DFT results

| Compound | Functional | Remark | Vibrational entropy at 300 K [k_B per atom] | ZPVE [meV atom⁻¹] |
|---|---|---|---|---|
| Y$_{18.18}$Hf$_{18.18}$O$_{63.64}$ glass (at.%) | r2SCAN+rVV10 | a learned potential made the glass | 2.54 | 63.2 |
| Si$_{63}$N$_{18}$H$_{19}$ glass (at.%, ρ = 2.310 g/cm³) | r2SCAN+rVV10 | a learned potential made the glass | 1.76 | 105 |
| amorphous Ge2Sb2Te5 | r2SCAN+rVV10 | a learned potential made the glass | 5.83 | 18.4 |
| Sn$_{9}$Ge$_{50}$Si$_{11}$S$_{30}$ glass | r2SCAN+rVV10 | a learned potential made the glass | 3.90 | 37.7 |
| (SiO$_{2}$)$_{0.601}$(Y$_{2}$O$_{3}$)$_{0.182}$(Al$_{2}$O$_{3}$)$_{0.168}$(B$_{2}$O$_{3}$)$_{0.049}$ glass | r2SCAN+rVV10 | a learned potential made the glass | 1.88 | 92.4 |
| (SnO$_{2}$)$_{0.6}$(Ga$_{2}$O$_{3}$)$_{0.176}$(HfO$_{2}$)$_{0.224}$ glass | r2SCAN+rVV10 | a learned potential made the glass | 2.33 | 69.4 |
| (Ta$_{2}$O$_{5}$)$_{0.62}$(Nb$_{2}$O$_{5}$)$_{0.24}$(La$_{2}$O$_{3}$)$_{0.14}$ glass | r2SCAN+rVV10 | a learned potential made the glass | 2.51 | 69.7 |
| Ge$_{20}$Te$_{72}$Se$_{8}$ glass | r2SCAN+rVV10 | a learned potential made the glass | 5.81 | 19.6 |
| amorphous Co67Fe21Hf12 | r2SCAN | a learned potential made the glass; some cells are partly ordered | 3.80 | 34.0 |
| amorphous Ge49Te29Se22 | r2SCAN+rVV10 | a learned potential made the glass | 5.17 | 23.3 |
| Si$_{74}$N$_{17}$H$_{9}$ glass (at.%, ρ = 2.413 g/cm³) | r2SCAN+rVV10 | a learned potential made the glass | 1.97 | 85.8 |
| Si$_{12}$Sb$_{19}$Te$_{28}$Se$_{41}$ glass | r2SCAN+rVV10 | a learned potential made the glass | 5.24 | 26.3 |
| amorphous C69H13Si11O7 at 2.649 g/cm³ | r2SCAN+rVV10 | a learned potential made the glass | 0.769 | 169 |
| (GeO$_{2}$)$_{0.359}$(TiO$_{2}$)$_{0.293}$(SiO$_{2}$)$_{0.261}$(Ta$_{2}$O$_{5}$)$_{0.087}$ glass | r2SCAN+rVV10 | a learned potential made the glass | 2.16 | 82.9 |
| amorphous Si63Y37 oxide | r2SCAN+rVV10 | a learned potential made the glass | 2.01 | 89.2 |
| Ge$_{32}$Te$_{18}$Se$_{12}$S$_{38}$ glass | r2SCAN+rVV10 | a learned potential made the glass | 4.37 | 34.4 |
| (In$_{2}$O$_{3}$)$_{0.81}$(Ga$_{2}$O$_{3}$)$_{0.19}$ glass | r2SCAN+rVV10 | a learned potential made the glass | 2.65 | 61.7 |
| (SiO$_{2}$)$_{0.817}$(P$_{2}$O$_{5}$)$_{0.124}$(Al$_{2}$O$_{3}$)$_{0.059}$ glass | r2SCAN+rVV10 | a learned potential made the glass | 1.72 | 104 |
| amorphous Fe71B19P10 | r2SCAN | a learned potential made the glass | 2.96 | 50.1 |
| non-crystalline Ta$_{80}$Si$_{20}$ (at.%) | r2SCAN | a learned potential made the glass | 4.29 | 31.1 |
| (Al$_{2}$O$_{3}$)$_{0.54}$(La$_{2}$O$_{3}$)$_{0.46}$ glass | r2SCAN+rVV10 | a learned potential made the glass | 2.37 | 71.9 |
| (HfO$_{2}$)$_{0.832}$(Al$_{2}$O$_{3}$)$_{0.081}$(ZrO$_{2}$)$_{0.086}$ glass | r2SCAN+rVV10 | a learned potential made the glass | 2.32 | 70.5 |
| non-crystalline Fe$_{62}$Co$_{12}$B$_{26}$ | r2SCAN | a learned potential made the glass | 2.81 | 53.0 |
| amorphous Fe67Zr15Si12Cu6 | r2SCAN | a learned potential made the glass; some cells are partly ordered | 3.63 | 36.8 |
| Sb$_{39}$Se$_{61}$ glass | r2SCAN+rVV10 | a learned potential made the glass | 5.41 | 21.7 |
| (SnO$_{2}$)$_{0.77}$(GeO$_{2}$)$_{0.23}$ glass | r2SCAN+rVV10 | a learned potential made the glass | 2.33 | 71.2 |
| (SiO$_{2}$)$_{0.667}$(K$_{2}$O)$_{0.2}$(B$_{2}$O$_{3}$)$_{0.133}$ glass | r2SCAN+rVV10 | a learned potential made the glass; the cells have voids | 2.25 | 95.6 |
| (Al$_{2}$O$_{3}$)$_{0.279}$(HfO$_{2}$)$_{0.529}$(La$_{2}$O$_{3}$)$_{0.191}$ glass | r2SCAN+rVV10 | a learned potential made the glass | 2.36 | 71.2 |
| Si$_{93}$O$_{7}$ glass (ρ = 2.329 g/cm³) | r2SCAN+rVV10 | a learned potential made the glass | 2.43 | 62.4 |
| amorphous Al87Si13 oxide | r2SCAN+rVV10 | a learned potential made the glass | 1.56 | 93.4 |
| Al$_{0.61}$Ba$_{0.39}$O$_{0.998}$N$_{0.204}$ glass | r2SCAN+rVV10 | a learned potential made the glass | 2.45 | 73.2 |
| amorphous Sb17Ge9Se74 | r2SCAN+rVV10 | a learned potential made the glass | 5.23 | 24.5 |